{"compound": "K₂HoYSe₄ (potassium holmium yttrium selenide)", "space_group": "P2/m, No. 10", "method": "r²SCAN+rVV10", "average K Bader charge [e]": 0.80, "average Ho Bader charge [e]": 1.91, "average Y Bader charge [e]": 1.98, "average Se Bader charge [e]": -1.37}
{"compound": "CsCaN₃O₆", "space_group": "R3, No. 146", "method": "r²SCAN shifted to the HSE06 gap", "direct absorption onset at α = 1 μm⁻¹ [eV]": 4.72, "calculated absorption onset energy minus bandgap [eV]": 0.06, "direct absorption onset at α = 10 μm⁻¹ [eV]": 5.89, "α_direct at λ = 589 nm [per μm]": 0.00, "maximum theoretical PV efficiency for a 0.5-micrometer-thick absorber (direct absorption only) [%]": 0.0}
{"compound": "AlSiSe", "space_group": "R3̄m, No. 166", "method": "r²SCAN+rVV10", "B/G": 1.65, "longitudinal sound velocity [km/s]": 4.75, "sound velocity vT (shear mode) [km/s]": 2.75, "average sound velocity [km/s]": 3.06, "Debye temperature (ΘD) [K]": 318, "glass limit of κ_lat [W/m·K]": 0.70}
{"compound": "Y₂VIr₂Rh intermetallic", "space_group": "C2/m, No. 12", "method": "LDA", "remark": "doubtful: it includes the strain energy of another functional's geometry", "mixing energy relative to Y₂VIr₃ and Y₂VRh₃ in the R3̄m structure [meV/atom]": -5.340}
{"compound": "HgPt5Pd2", "space_group": "I4/mmm", "method": "r²SCAN+SOC", "N(E) within ~0.2 eV of EF [states/eV per atom]": 1.194}
{"compound": "HoIn intermetallic", "space_group": "Pm3̄m, No. 221", "method": "r²SCAN", "stiffness matrix element C11 [GPa]": 72.0, "stiffness matrix element C12 [GPa]": 59.7, "stiffness matrix element C44 [GPa]": 51.4}
{"compound": "Mg14FeAlO16", "space_group": "Pmmm", "method": "r²SCAN+U", "heat of formation [eV atom⁻¹]": -2.90}
{"compound": "LaCr₄N₄ (lanthanum chromium nitride)", "space_group": "I4/m, No. 87", "method": "r²SCAN", "occupation n_5d per La atom": 1.6, "band center ε_5d − EF of occupied La states [eV]": -4.04, "occupation n_4f per La atom": 0.3, "band center ε_4f − EF of occupied La states [eV]": -2.83, "occupation n_3d per Cr atom": 4.6, "band center ε_3d − EF of occupied Cr states [eV]": -2.73}
{"compound": "Ba3Cu2Sc2O5S2", "space_group": "I4/mmm", "system": "electrons", "method": "r²SCAN with spin–orbit coupling", "peak relaxation-time-normalized power factor at 900 K with S at least 100 μV K⁻¹ in absolute value [×10¹⁰ W/(m K² s)]": 12}
{"compound": "C₁₄H₁₅ClN₂O", "space_group": "P1̄, No. 2", "method": "r²SCAN+rVV10", "principal EFG component Vzz at the O site [×10²¹ V/m²]": -16.4, "O-site field-gradient asymmetry parameter": 0.95, "absolute value of eQV_zz/h at the oxygen nucleus [MHz]": 10.2, "highest pure quadrupole resonance frequency of oxygen [MHz]": 2.71, "principal EFG component Vzz at the Cl site [×10²¹ V/m²]": 2.67, "Cl-site field-gradient asymmetry parameter": 0.61}
{"compound": "C12H11Br2NO4", "space_group": "P-1", "method": "r²SCAN+rVV10", "effective mass of holes at an angle of 8° to [11̄0] [mₑ]": 3.2, "effective mass of holes at an angle of 20° to [110] [mₑ]": 6.8, "mh* (8° from c) [mₑ]": 39}
{"compound": "In₂SnSe (indium tin selenide)", "space_group": "I4̄2d, No. 122", "system": "(102) face", "method": "r²SCAN+rVV10", "surface formation energy [J/m²]": 0.54}
{"compound": "VIr₂Ni₂ intermetallic", "space_group": "C2/m, No. 12", "method": "PET-OMat-S (machine-learned potential)", "volume per atom [Å^3/atom]": 12.8}
{"compound": "Ir₂VAl intermetallic", "space_group": "P4/mmm, No. 123", "method": "r²SCAN", "unscreened plasma frequency [eV]": 4.85, "rms band velocity at the Fermi level [×10⁵ m/s]": 5.75, "bulk resistivity × electron mean free path [×10⁻¹⁶ Ω m²]": 13.1, "ωp,min [eV]": 3.80, "Drude plasma energy (maximum over directions) [eV]": 6.45, "ρλ product along the best axis [×10⁻¹⁶ Ω m²]": 8.06}
{"compound": "PbTiO₃ (lead titanium oxide)", "space_group": "R3m, No. 160", "experiment": "PbTiO3 (P4mm): electronic permittivity = 7 (300 K)", "method": "r²SCAN", "r2SCAN high-frequency relative permittivity": 6.60}
{"compound": "Sn₂MoO₆ (tin molybdenum oxide)", "space_group": "P2₁/c, No. 14", "method": "HSE06", "heat of formation [eV atom⁻¹]": -1.72}
{"compound": "NbLi₂AsO₆", "space_group": "R3̄, No. 148", "method": "r²SCAN", "minimum optical phonon frequency ω_min at the Γ point (imaginary modes negative) [cm-1]": 76.16}
{"compound": "KAuS (potassium gold sulfide)", "space_group": "Cmcm, No. 63", "method": "r²SCAN+rVV10", "VB1–VB2 splitting [eV]": 0.70}
{"compound": "SnSi5", "space_group": "P2/m", "method": "GFN1-xTB (tight binding)", "minimum optical phonon frequency ω_min at the Γ point (imaginary modes negative) [cm-1]": 40.47}
{"compound": "BiIrSe (bismuth iridium selenide)", "space_group": "P2₁3, No. 198", "method": "HSE06 with spin–orbit coupling", "undoped Seebeck coefficient at 600 K [μV K⁻¹]": 170, "undoped Seebeck coefficient at 900 K [μV K⁻¹]": 112}
{"compound": "Sr3CoMn2O9", "space_group": "C2/m", "method": "HSE06", "calculated single-spin-channel band gap [eV]": 2.14}
{"compound": "ZrCuSi₂ (zirconium copper silicide)", "space_group": "P4/nmm, No. 129", "method": "MACE-MPA-0 (machine-learned potential)", "heat of formation [eV atom⁻¹]": -0.55}
{"compound": "Zr₆NiBi₂ intermetallic", "space_group": "P6̄2m, No. 189", "method": "r²SCAN", "450 nm reflectance [%]": 45, "550 nm reflectance [%]": 48, "633 nm reflectance [%]": 52, "650 nm reflectance [%]": 51}
{"compound": "BaMoO3", "space_group": "Cm", "method": "r²SCAN+U", "maximum spin moment within an atomic sphere [μ_B]": 0.99}
{"compound": "NaHoO₂ (sodium holmium oxide)", "space_group": "R3̄m, No. 166", "method": "HSEsol", "largest local magnetic moment (spin contribution) [μ_B]": 3.954}
{"compound": "LaAg₂Al₂ intermetallic", "space_group": "I4/mmm, No. 139", "method": "PET-OMat-S (machine-learned potential)", "volume per atom [Å^3/atom]": 21.7}
{"compound": "Ca₂Bi₁₀O₁₇ (calcium bismuth oxide)", "space_group": "P1, No. 1", "method": "HSE06", "calculated smallest valence-to-conduction band separation at the same k-point [eV]": 3.51}
{"compound": "CaTe2", "space_group": "Pa-3", "system": "As on Te's site", "method": "r²SCAN+rVV10 with HSE06 band edges", "300 K emission peak width (FWHM) for capture of a CBM electron by the 0 charge state [eV]": 0.41}
{"compound": "RhNi₃Se₈ (rhodium nickel selenide)", "space_group": "P3̄m1, No. 164", "method": "r²SCAN+rVV10", "bulk modulus B [GPa]": 59}
{"compound": "film of Fm3̄m InTe (111) on R3̄ MgPSe₃ (0001)", "method": "r²SCAN+rVV10", "shortest interatomic distance across the interface [angstrom]": 3.63, "interface dipole Δ [eV]": 0.08}
{"compound": "Ir₄N (iridium nitride)", "space_group": "Pm3̄m, No. 221", "method": "SevenNet-l3i5 (machine-learned potential)", "C11 [GPa]": 413.9, "C12 [GPa]": 288.3, "C44 [GPa]": -26.21}
{"compound": "Ba₂AlMoO₆ (barium aluminum molybdenum oxide)", "space_group": "C2/m, No. 12", "method": "r²SCAN+U", "AFM–PM transition temperature TN [K]": 8.4, "mean-field transition temperature TMF [K]": 19, "Curie–Weiss temperature [K]": -15}